Calculated properties

## Fe4Co3Pd (I41/amd, #141)
r2SCAN meta-GGA results
volume of the conventional unit cell: 387.4 Å³
number of atoms in the cell: 32
volume per atom: 12.11 Å³